Calculated properties

r2SCAN+rVV10 run on Tl5UTe4 (C2/m) finished: magnetization M = 0.00 Bohr magnetons per atom
PBEsol run on MnCO3 (P2/c), spins 120° spiral finished: magnetization M = 0.00 Bohr magnetons per atom
r2SCAN run on Mn2CrGa (P4/mmm) finished: magnetization M = 0.94 Bohr magnetons per atom
PBE0 run on Hf₂Zn₂LuF₁₅ (R3c) finished: magnetization M = 0.00 Bohr magnetons per atom
r2SCAN run on Co₅Nb (Cmmm), (100) slab, 7.1-Å-thick slab finished: magnetization M = 1.22 Bohr magnetons per atom
WC run on Fe₅Ta₄Sc (P4/mmm) finished: magnetization M = 0.28 Bohr magnetons per atom
r2SCAN run on In₂MgNd₃ (P3̄m1) (remark: 4f moments left out) finished: magnetization M = 0.00 Bohr magnetons per atom
PBEsol run on Co₂Yb (Fd3̄m) (remark: doubtful) finished: magnetization M = 0.89 Bohr magnetons per atom
HSE06 run on ScRhTe (F-43m) finished: magnetization M = 0.00 Bohr magnetons per atom
r2SCAN run on CoFe₇ (R3̄m) finished: magnetization M = 2.53 Bohr magnetons per atom
r2SCAN+rVV10 run on K2AgSnCl8 (P-1) finished: magnetization M = 0.00 Bohr magnetons per atom
r2SCAN+U run on AlNiAtO₆ (P4₂nm) finished: magnetization M = 0.00 Bohr magnetons per atom
r2SCAN run on VZnGa (P4/nmm) finished: magnetization M = 0.00 Bohr magnetons per atom
r2SCAN+rVV10 run on UO₂Br (Cmcm) finished: magnetization M = 0.00 Bohr magnetons per atom
r2SCAN run on ZnPd₅Fe₂ (Pbam) finished: magnetization M = 0.00 Bohr magnetons per atom
r2SCAN+U run on Mn₂Ca₂O₅ (Ima2) finished: magnetization M = 0.89 Bohr magnetons per atom
PBEsol run on SnCo₂Rh (P4/mmm) finished: magnetization M = 0.72 Bohr magnetons per atom
r2SCAN run on Mn4Al2InGa (P4/mmm), 2 + 2 superlattice finished: magnetization M = 1.63 Bohr magnetons per atom
r2SCAN run on Zr5AlPb3 (P63/mcm) finished: magnetization M = 0.00 Bohr magnetons per atom
r2SCAN run on Cs2HgPb (Cmcm) finished: magnetization M = 0.00 Bohr magnetons per atom
r2SCAN+U run on Fe11O16 (Cmc21) finished: magnetization M = 0.52 Bohr magnetons per atom
r2SCAN run on NiCa₂P (Amm2) finished: magnetization M = 0.07 Bohr magnetons per atom
r2SCAN+U run on CaEu3V4O12 (Pm) finished: magnetization M = 0.33 Bohr magnetons per atom
PBEsol run on PrAlH6 (R-3m) finished: magnetization M = 0.25 Bohr magnetons per atom